Calculated properties

With r²SCAN, we obtain for a (010) film of Mg3Ga2Al (about 7 Å thick ({001} on the underlying tetragonal axes)) a work function of 3.5 eV.
With r²SCAN, we obtain for Ni16Sc6Ti7 in Fm-3m an interband ε2 (3 eV) of 17 and an interband ε2 (5 eV) of 7.7.
With r²SCAN+rVV10, we obtain for Cl6GeHgTl2 in P-1 a formation energy of -1.0 eV/atom.
With r²SCAN, we obtain for O8PVY2 in I-4m2 a highest polar longitudinal frequency of 1104 cm-1.
Calculations on Ag3AuHf4 in P4mm with r²SCAN yield a states at the Fermi level of 0.50 per eV per atom.
With HSE, we obtain for Ba4O12Ta3V in Im-3m a sizes of the largest moments within atomic spheres (V) of 2.07 μB.
With r²SCAN, we obtain for Ca2Pd3Pt6Sr in R-3m a states at the Fermi level per eV per atom of its element (Sr 4d) of 0.15, a states at the Fermi level per eV per atom of its element (Ca 3d) of 0.082, a states at the Fermi level per eV per atom of its element (Pd 4d) of 0.60 and a states at the Fermi level per eV per atom of its element (Pt 5d) of 0.65.
Calculations on cobalt phosphosulfide in Pbca with r²SCAN + spin-orbit coupling (remark: The undoped crystal's own electrons and holes change the coefficient by 10 μV/K or more up to 10¹⁸ per cm³ at 900 K, and the second set's often at heavier doping and lower temperature too. Those values hang on the gap, and on giving electrons and holes the same relaxation time. r2SCAN usually makes a gap too narrow. HSE06 gives these bands a gap of 1.88 eV) yield a undoped Seebeck coefficient with scattering by density of states (600 K) of 709 μV/K and a undoped Seebeck coefficient with scattering by density of states (900 K) of 459 μV/K.
With r²SCAN, we obtain for cubic Laves phase CaPt2 (111) (top layer Pt, then Ca) a work function of 3.7 eV.
Calculations on YPd2In2 in P4/nmm with r²SCAN yield a resistivity times mean free path along worst axis of 33.5 ×10⁻¹⁶ Ω m².
With r²SCAN, we obtain for In5Pd6Zn in Immm a formation energy of -0.6 eV/atom.
Calculations on a complex of fluorine at an interstitial site and nitrogen at the oxygen position in monoclinic hafnia in P2_1/c with r²SCAN (remark: N_O–F_i(+3) can rearrange into a lower defect; the host may rearrange around N_O–F_i(+3); N_O–F_i can rearrange into a lower defect; F_i can rearrange into a lower defect) yield a binding energy (positive if they attract) (N_O(+4) + F_i(-1) → N_O–F_i(+3)) of 2.38 eV.
Calculations on LiMoO6P in P2_1/c with r²SCAN yield an elastic constant (C46) of -1.4 GPa.
Calculations on PtS2Y4 in Cmcm with r²SCAN yield a width of the hyperbolic range of photon energy of 0.00 eV, a chroma C* of 10, a lightness L* of 67, a redness a* of 4, a yellowness b* of 9 and a least plasma energy over polarisations of 1.53 eV.
With GGA-PBEsol, we obtain for MgLa2SiS6 in R-3 a volume of 20 Å³/atom.
Calculations on AsCMnNa2O7 in P2_1/m with r²SCAN+U yield a net magnetic moment of 0.3 μB/atom.
Calculations on a substitutionally disordered alloy of Ba0.5Sr0.5Gd2O4 in Pnma with r²SCAN yield a formation energy of -3.5 eV/atom.
Calculations on Co3InSn5 in P6/mmm with r²SCAN yield a field gradient Vzz (Co) of -2.77 ×10²¹ V/m², a field gradient's asymmetry (Co) of 0.57, a quadrupole coupling size (Co) of 28.1 MHz, a highest NQR line (Co) of 5.82 MHz, a field gradient Vzz (In) of 1.41 ×10²¹ V/m² and a field gradient's asymmetry (In) of 0.63.
Calculations on C8H15NO2 in P-1 with r²SCAN+rVV10 shifted to the HSE06 gap yield a refractive index at 589 nm (at 54° from b) of 1.59, a refractive index at 589 nm (at 50° from c) of 1.64 and a refractive index at 589 nm (at 48° from c) of 1.67.
Calculations on ordered K0.5Na0.5CaBr3 in R3 with HSE yield a calculated band gap of 5.8 eV.
With r²SCAN, we obtain for DyGa2Pd in Cmcm an absorption of a small sphere in water (400 to 700 nm) of 17 μm²/μm³ and an absorption of a small sphere in water (700 to 1350 nm) of 5.7 μm²/μm³.
Calculations on the (210) surface of Fe2TiAl in Fm-3m with r²SCAN yield a work function of 4.0 eV.
Calculations on Au2BaGeS2Se2 in C2 with r²SCAN+rVV10 yield a nearest neighbours (Ge–S) of 2.24 Å, a nearest neighbours (Au–S) of 2.34 Å, a nearest neighbours (Ge–Se) of 2.38 Å, a nearest neighbours (Au–Se) of 2.44 Å and a nearest neighbours (Ba–S) of 3.27 Å.
With r²SCAN, we obtain for LaMgCu2Ge2 in P-3m1 a mean interband ε2 from 800 to 2500 nm of 19.
With r²SCAN, we obtain for scheelite-type HfSiO4 in I41/a a highest phonon frequency of 1026 cm-1, a highest longitudinal phonon frequency at gamma of 1026 cm-1, a mean phonon frequency of 476 cm-1, a Debye temperature of the mean phonon frequency of 914 K, a widest phonon gap of 106 cm-1 and a zero point energy of 88.6 meV/atom.
Calculations on O2PdRb2 (010) in Cmc2_1 (22.3 Å film) with GGA-PBEsol yield a surface energy of 0.6 J/m2.
With HSE, we obtain for BaLaCuSe3 in Cmcm an electronic permittivity of 6.22, a refractive index of 2.49, a birefringence of 0.153, a reflectance below the gap of 0.183 and an electronic polarisability of 25.0 Å³ per formula unit.
Calculations on Ce2O4SiTe in Pbcm with r²SCAN+U yield a net magnetic moment of 0.2 μB/atom.
Calculations on AuRhS2 in C2/c (at 300 K) with r²SCAN yield a frequency below which heat is carried in 100 nm grains (50%) of 109 cm-1 and a frequency below which heat is carried in 100 nm grains (90%) of 191 cm-1.
Calculations on AuPdSi2Sr in I-4m2 (-2.4% uniaxial strain along [110]) with MACE-MPA-0 (machine-learned potential) yield a lowest optical phonon at the zone centre (negative if imaginary) of 57.32 cm⁻¹.
With r²SCAN, we obtain for Al3La3PdSi2 in P-62m an elastic constant (C11) of 93.2 GPa, an elastic constant (C12) of 64.1 GPa, an elastic constant (C13) of 58.7 GPa, an elastic constant (C33) of 156 GPa and an elastic constant (C44) of 73.7 GPa.
With r²SCAN+rVV10, we obtain for ordered SrI0.5Cl1.5 in Amm2 a mean Bader charge (Sr) of 1.62 e, a mean Bader charge (I) of -0.76 e and a mean Bader charge (Cl) of -0.83 e.